DFT results

We ran PBEsol+DMFT on a (100)-oriented slab of Mn<sub>2</sub>ZrGe<sub>2</sub> (ca. 8 Å thick, in the ordered crystal's own setting, outermost Mn sites occupied by Ti) and found that its coefficient of the T-linear term in the electronic heat capacity is 14.935 mJ/(mol K²). We ran PBEsol+DMFT on Ca<sub>2</sub>RuZn<sub>6</sub> (P-3m1) and found that its coefficient of the T-linear term in the electronic heat capacity is 11.367 mJ/(mol K²). When ScCo3B (Pm-3m) is calculated with PBEsol+DMFT, the coefficient of the T-linear term in the electronic heat capacity is 21.320 mJ/(mol K²). We ran PBEsol+DMFT on TiRuAs (P-62m) (lattice parameters set to TiFeAs values) and found that its coefficient of the T-linear term in the electronic heat capacity is 7.713 mJ/(mol K²). We ran PBEsol+DMFT on a (100) slab of LaRhNiSi<sub>2</sub> (I-4m2) (8.1 Å thick) and found that its coefficient of the T-linear term in the electronic heat capacity is 8.395 mJ/(mol K²). We ran PBEsol+DMFT on V<sub>2</sub>S<sub>3</sub> (R-3c) (at a pressure of 6 GPa) and found that its coefficient of the T-linear term in the electronic heat capacity is 4.820 mJ/(mol K²). When Zr<sub>4</sub>TiTaN<sub>6</sub> (Amm2) ((100) plane strained biaxially by +2%, remaining dimensions unchanged) is calculated with PBEsol+DMFT, the coefficient of the T-linear term in the electronic heat capacity is 9.94 mJ/(mol K²). We ran PBEsol+DMFT on HfTi<sub>2</sub>N<sub>2</sub> (Immm) and found that its coefficient of the T-linear term in the electronic heat capacity is 5.750 mJ/(mol K²). We ran PBEsol+DMFT on ZrCoPtAl (F-43m) (lattice parameters set to TiCoPtAl values) and found that its coefficient of the T-linear term in the electronic heat capacity is 20.768 mJ/(mol K²). When the (110) surface of MgPtNiAl (F-43m) (4.3 Å film) is calculated with PBEsol+DMFT, the coefficient of the T-linear term in the electronic heat capacity is 5.876 mJ/(mol K²). We ran PBEsol+DMFT on a (11-20) slab of HfNi<sub>2</sub>As<sub>2</sub> (P-3m1) (5.9 Å thick) and found that its coefficient of the T-linear term in the electronic heat capacity is 9.230 mJ/(mol K²). We ran PBEsol+DMFT on Ti<sub>2</sub>Mo<sub>2</sub>C<sub>3</sub> (C2/m) (+0.75% isotropic strain within the (001) plane) and found that its coefficient of the T-linear term in the electronic heat capacity is 6.769 mJ/(mol K²).